Q: What does r2SCAN meta-GGA give for the (10-10) face of BaLaTe2 [R-3m] (film 8.0 angstroms in thickness)?
A: The mean distance to the closest neighbouring atom is 3.226 Å, the vertical distance between the film's topmost and bottommost nuclei is 7.568 Å and the minimum interatomic distance is 3.107 Å.

Task: estimate the GGA-PBEsol result for Na2SnCl4 [Cmmm] (constrained to the Na2SnBr4 lattice).
Answer: mean distance to the closest neighbouring atom 2.878 Å and mean first-shell distance ⟨R⟩ for the Cl site 2.943 Å

Task: estimate the r2SCAN meta-GGA result for the (11-20) surface of Ti3TaGa2C2 [P3m1] (4.6 Å film).
Answer: mean distance to the closest neighbouring atom 2.207 Å, vertical distance between the film's topmost and bottommost nuclei 3.055 Å and minimum interatomic distance 2.010 Å

Task: estimate the r2SCAN meta-GGA result for CaRhNiSi2 [I-4m2] (+2.4% uniaxial deformation along [110], cell otherwise fixed).
Answer: mean distance to the closest neighbouring atom 2.506 Å, minimum first-shell coordination distance d_min of Ni 2.360 Å and largest Ni–ligand distance in the first coordination shell 2.360 Å